Computed values

Fe3Pd6Au (P21/m) by r2SCAN -> μ0M 0.95 T, spin polarisation at the Fermi level -51 %
CeNi6Zn6 (Immm) by r2SCAN -> modulus of rigidity 54 GPa, Young's modulus (Y) 144 GPa